First-principles data

Nb$_2$MnAl$_3$ [P6$_3$/mmc] by r2SCAN → shear modulus G 107 GPa, modulus of elasticity 259 GPa, Poisson ratio 0.21, ρ 5.73 g/cm^3, inverse volume compressibility 147 GPa, universal anisotropy 0.01
Mg2Si2As3P [C2] by GW (G0W0@r2SCAN) → theoretical band gap E$_g$ 2.14 eV
potassium calcium fluoride [Pm$\bar{3}$m] by r2SCAN → bandgap pressure coefficient α$_P$ 88.4 meV/GPa, theoretical band-gap deformation potential dE_g/d ln V -4.84 eV, theoretical dE_g^dir/d ln V -4.21 eV, inverse volume compressibility 54.8 GPa
Mn$_3$SiO$_4$F$_2$ [Pnma] by r2SCAN+U → formation energy relative to the convex hull 0.0 meV per atom, ρ 4.05 g/cm^3